Computed values

## Sr2Ta2O7 (C2/m)
r²SCAN results
highest polar longitudinal frequency: 918 cm-1

## Rb3(B12H12)I (No. 166)
r²SCAN results
highest polar longitudinal frequency: 2587 cm-1

## Ba3CrZr2O9 (No. 12)
r2SCAN+U and HSE06 results
highest polar longitudinal frequency: 791 cm-1

## chalcopyrite copper indium disulfide (No. 122)
r²SCAN results
highest polar longitudinal frequency: 339 cm-1

## NaSmTe2 (No. 166)
r2SCAN and r2SCAN+rVV10 results
highest polar longitudinal frequency: 184 cm-1

## BaSrSi (No. 62)
r²SCAN results
highest polar longitudinal frequency: 235 cm-1

## LiGaO2 (Pna21)
r²SCAN results
highest polar longitudinal frequency: 777 cm-1

## La2Hf2O5Se2 (No. 139)
r²SCAN results
highest polar longitudinal frequency: 961 cm-1

## CsC4O3N2H4I (No. 2)
r²SCAN results
highest polar longitudinal frequency: 3235 cm-1

## MnCr2TiO6 (R3)
r2SCAN+U and HSE06 results
highest polar longitudinal frequency: 747 cm-1

## ordered InSe0.5S0.5 (No. 156)
r2SCAN and r2SCAN+rVV10 results
highest polar longitudinal frequency: 367 cm-1

## GaPOS3 (No. 1)
r²SCAN results
highest polar longitudinal frequency: 1039 cm-1

## La3MnFeS7 (P63)
r2SCAN and HSE06 results
highest polar longitudinal frequency: 394 cm-1

## strontium cerium oxide (SrCeO3) (No. 62)
r²SCAN results
highest polar longitudinal frequency: 603 cm-1

## MgWF6 (No. 148)
r2SCAN+U and HSE06 results
highest polar longitudinal frequency: 665 cm-1

## Ba3SmRu2O9 (P63/mmc)
r2SCAN and PBEsol+U results
remark: has imaginary modes
highest polar longitudinal frequency: 712 cm-1

## LaBiO4 (No. 88)
r²SCAN results
highest polar longitudinal frequency: 656 cm-1

## Cd3PCl3 (P-3m1)
r2SCAN and r2SCAN+rVV10 results
highest polar longitudinal frequency: 395 cm-1

## TeSO4 (No. 9)
r²SCAN results
highest polar longitudinal frequency: 1086 cm-1

## La5GaTe8 (I-4)
r2SCAN and r2SCAN+rVV10 results
highest polar longitudinal frequency: 163 cm-1

## CaCoF4 (No. 88)
r2SCAN+U and HSE06 results
highest polar longitudinal frequency: 524 cm-1

## rock-salt BaO (Fm-3m)
r²SCAN results
highest polar longitudinal frequency: 404 cm-1
expt.: zone-centre LO phonon = 440 cm⁻¹

## thorium nitride iodide (ThNI) (No. 129)
r2SCAN and r2SCAN+rVV10 results
highest polar longitudinal frequency: 619 cm-1

## LiNd2HO3 (Immm)
r²SCAN results
highest polar longitudinal frequency: 1468 cm-1

## ordered Mg0.5Zn0.5Se (No. 8)
r2SCAN and r2SCAN+rVV10 results
highest polar longitudinal frequency: 340 cm-1

## BaMo2O2(P2O7)2 (No. 14)
r2SCAN+U and HSE06 results
highest polar longitudinal frequency: 1301 cm-1

## SbB2O4F (No. 145)
r²SCAN results
highest polar longitudinal frequency: 1171 cm-1

## K2VO(P2O7) (No. 100)
r2SCAN+U and HSE06 results
highest polar longitudinal frequency: 1271 cm-1

## InAsS3 (Cmc21)
r2SCAN and r2SCAN+rVV10 results
highest polar longitudinal frequency: 357 cm-1

## RbAlAs2O7 (No. 2)
r²SCAN results
highest polar longitudinal frequency: 998 cm-1

## Bi2O2(SeO4) (No. 68)
r²SCAN results
highest polar longitudinal frequency: 924 cm-1

## CaSn(H2PO2)6 (R-3)
r2SCAN and r2SCAN+rVV10 results
highest polar longitudinal frequency: 2492 cm-1